Computed values

r²SCAN predicts that AgAlSeS in #9 (remark: signs depend on the cell's orientation) has a r51 Pockels coefficient of 1.93 pm/V, a r42 Pockels coefficient of -1.91 pm/V, a r13 Pockels coefficient of 1.85 pm/V, a r23 Pockels coefficient of -1.72 pm/V, a r53 Pockels coefficient of 0.43 pm/V and a r31 Pockels coefficient of 0.32 pm/V.
r²SCAN predicts that Ag3SnF7 in #8 (remark: signs depend on the cell's orientation) has a r11 Pockels coefficient of 2.72 pm/V, a r51 Pockels coefficient of -1.92 pm/V, a r23 Pockels coefficient of 1.46 pm/V, a r42 Pockels coefficient of -1.34 pm/V, a r21 Pockels coefficient of 0.97 pm/V and a r62 Pockels coefficient of -0.91 pm/V.
r²SCAN gives YInWO6 in #102 (remark: signs depend on the cell's orientation) a r33 Pockels coefficient of 4.97 pm/V, a r51 Pockels coefficient of 1.07 pm/V and a r13 Pockels coefficient of 0.99 pm/V.
r²SCAN predicts that La2TeO6 (lanthanum orthotellurate) in #19 (remark: signs depend on the cell's orientation) has a r63 Pockels coefficient of 0.94 pm/V, a r52 Pockels coefficient of 0.11 pm/V and a r41 Pockels coefficient of 0.02 pm/V.
r²SCAN gives RbMg(CO3)F in #189 (remark: signs depend on the cell's orientation) a r11 Pockels coefficient of 1.05 pm/V.
r²SCAN predicts that Bi6ZrO8(PO4)2 in #5 (remark: signs depend on the cell's orientation) has a r41 Pockels coefficient of 0.34 pm/V and a r63 Pockels coefficient of 0.11 pm/V.
r²SCAN gives Li2CdSnS4 in Pmn21 (remark: signs depend on the cell's orientation) a r33 Pockels coefficient of 2.27 pm/V, a r23 Pockels coefficient of -1.66 pm/V, a r51 Pockels coefficient of -1.20 pm/V, a r42 Pockels coefficient of -0.95 pm/V and a r13 Pockels coefficient of -0.68 pm/V.
r2SCAN and r2SCAN+rVV10 predicts that kaolinite (Al2Si2O5(OH)4) (remark: signs depend on the cell's orientation) has a r61 Pockels coefficient of 0.15 pm/V, a r32 Pockels coefficient of 0.14 pm/V, a r21 Pockels coefficient of -0.11 pm/V, a r43 Pockels coefficient of -0.08 pm/V, a r12 Pockels coefficient of -0.06 pm/V and a r31 Pockels coefficient of -0.05 pm/V.
r2SCAN and r2SCAN+rVV10 predicts that AgZn2AlTe4 in #121 (remark: signs depend on the cell's orientation) has a r41 Pockels coefficient of 3.91 pm/V and a r63 Pockels coefficient of 3.71 pm/V.
r²SCAN predicts that half-Heusler ZrCoBi (remark: signs depend on the cell's orientation) has a r41 Pockels coefficient of -0.65 pm/V.
r²SCAN predicts that Hf2TiNi4Sb4 in #121 (remark: signs depend on the cell's orientation) has a r41 Pockels coefficient of 0.86 pm/V and a r63 Pockels coefficient of 0.82 pm/V.
r2SCAN and r2SCAN+rVV10 gives WMoSe4 in Cmm2 (remark: signs depend on the cell's orientation) a r23 Pockels coefficient of 0.36 pm/V, a r13 Pockels coefficient of -0.29 pm/V, a r51 Pockels coefficient of -0.29 pm/V, a r33 Pockels coefficient of 0.26 pm/V and a r42 Pockels coefficient of 0.11 pm/V.
r2SCAN and r2SCAN+rVV10 gives ordered ZnTe0.5Se0.5 in #122 (remark: signs depend on the cell's orientation) a r63 Pockels coefficient of 2.90 pm/V and a r41 Pockels coefficient of 2.89 pm/V.
r2SCAN and r2SCAN+rVV10 gives SeF in P1 (remark: signs depend on the cell's orientation) a r31 Pockels coefficient of 1.18 pm/V, a r32 Pockels coefficient of 0.72 pm/V, a r23 Pockels coefficient of 0.56 pm/V, a r52 Pockels coefficient of -0.44 pm/V, a r43 Pockels coefficient of -0.13 pm/V and a r41 Pockels coefficient of -0.10 pm/V.
r2SCAN and r2SCAN+rVV10 predicts that MgGaAlTe2Se2 in #5 (remark: signs depend on the cell's orientation) has a r43 Pockels coefficient of 3.66 pm/V, a r61 Pockels coefficient of -3.46 pm/V, a r12 Pockels coefficient of -3.36 pm/V, a r32 Pockels coefficient of 2.89 pm/V, a r22 Pockels coefficient of -0.54 pm/V and a r52 Pockels coefficient of -0.38 pm/V.
r2SCAN and r2SCAN+rVV10 gives BaSn3S4 in Pm (remark: signs depend on the cell's orientation) a r33 Pockels coefficient of 10.8 pm/V, a r62 Pockels coefficient of -5.16 pm/V, a r23 Pockels coefficient of -4.92 pm/V, a r42 Pockels coefficient of -2.45 pm/V, a r11 Pockels coefficient of -2.41 pm/V and a r31 Pockels coefficient of -2.39 pm/V.